Calculated properties

Task: estimate the DFT-r2SCAN result for V$_{2}$WRu (No. 123).
Answer: resistivity times mean free path along worst axis 13.8 ×10⁻¹⁶ Ω m²